Calculated properties

1. Ba₄N₂Se [Cmcm]: r²SCAN cell volume 803.7 Å³, number of formula units Z 4, volume per atom 28.70 Å³
2. LiAg26F27 [Fm-3m]: r²SCAN cell volume (Z = 4) 3160 Å³